CaGeO3 (No. 15) / r2SCAN / volume of the conventional unit cell (40 atoms) 536.0 Å³